First-principles data

Within HSE, LiMnVO4 in Cmcm, #63 is found to have a phonon mean free path at 50% cumulative lattice thermal conductivity at 300 K (BTE, HSE06) of 17.5 nm, a fraction of the scattering of heat-carrying phonons arising from four-phonon (4ph) processes in an HSE06 Boltzmann transport calculation at 300 K of 7.2 % and a ratio of polycrystalline to single-crystal lattice thermal conductivity for 50 nm grains at 300 K in HSE06 of 67.9 %.